DFT results

compound; space group; system; functional; remark; result
monoclinic LiDyP4O12; C2/c; for T = 300 K; r2SCAN; -; "phononic part of the thermal conductivity for heat flow along the crystallographic a axis 3.2 W m-1 K-1; lattice thermal conductivity along [010] 2.7 W m-1 K-1; lattice part of the thermal conductivity along c 2.8 W m-1 K-1"
orthorhombic MnInGaO4; Imma; for T = 600 K; r2SCAN+U; -; "lattice thermal conductivity (k_L) 8.6 W m-1 K-1; κ_lat without phonon-isotope scattering 8.6 W m-1 K-1; phonon thermal conductivity for a grain size of 100 nm 4.9 W m-1 K-1; lattice thermal diffusivity α_L 2.6 mm²/s; C_V 3.29 MJ/(m³ K); anharmonic linewidth/frequency (heat-capacity-weighted, %) 3.6"
monoclinic Ca3CuRhO6; C2/c; for T = 300 K; r2SCAN; -; "phononic part of the thermal conductivity for heat flow along the crystallographic a axis 4.0 W m-1 K-1; lattice thermal conductivity along [010] 2.7 W m-1 K-1; lattice part of the thermal conductivity along c 4.6 W m-1 K-1"
orthorhombic Ca2TaWN5; Cmc2_1; for T = 300 K; r2SCAN; -; "lattice thermal conductivity (k_L) 4.1 W m-1 K-1; κ_lat without phonon-isotope scattering 4.1 W m-1 K-1; phonon thermal conductivity for a grain size of 100 nm 3.3 W m-1 K-1; lattice thermal diffusivity α_L 1.8 mm²/s; C_V 2.32 MJ/(m³ K); anharmonic linewidth/frequency (heat-capacity-weighted, %) 2.6"
tetragonal FeVSe2; P-4m2; for T = 600 K; r2SCAN+rVV10; "metallic, and in good metals electrons carry most of the heat; the lattice part leaves out scattering by electrons, so may be too high"; "lattice thermal conductivity (k_L) 4.6 W m-1 K-1; κ_lat without phonon-isotope scattering 4.6 W m-1 K-1; phonon thermal conductivity for a grain size of 100 nm 3.3 W m-1 K-1; lattice thermal diffusivity α_L 2.3 mm²/s; C_V 1.96 MJ/(m³ K); anharmonic linewidth/frequency (heat-capacity-weighted, %) 2.6"
trigonal Ag2FeGaO4; P-3m1; for T = 600 K; r2SCAN+U; -; "lattice thermal conductivity (k_L) 9.3 W m-1 K-1; κ_lat without phonon-isotope scattering 9.4 W m-1 K-1; phonon thermal conductivity for a grain size of 100 nm 7.0 W m-1 K-1; lattice thermal diffusivity α_L 2.9 mm²/s; C_V 3.19 MJ/(m³ K); anharmonic linewidth/frequency (heat-capacity-weighted, %) 3.9"
baddeleyite-type TiO2; P21/c; at 600 K; r2SCAN; -; "phononic part of the thermal conductivity for heat flow along the crystallographic a axis 4.9 W m-1 K-1; lattice thermal conductivity along [010] 5.2 W m-1 K-1; lattice part of the thermal conductivity along c 4.9 W m-1 K-1"
monoclinic ordered CaSe0.75S0.25; P2/c; for T = 600 K; r2SCAN+rVV10; -; "phononic part of the thermal conductivity for heat flow along the crystallographic a axis 4.5 W m-1 K-1; lattice thermal conductivity along [010] 4.4 W m-1 K-1; lattice part of the thermal conductivity along c 4.7 W m-1 K-1"